1. orthorhombic (ClO₂)SbF₆ in Cmm2, no. 35: DFT-HSE06 calculated VBM–CBM gap 4.3 eV
2. monoclinic CrB₂O₃F₂ in Cm, no. 8: r2SCAN+rVV10 calculated VBM–CBM gap 2.0 eV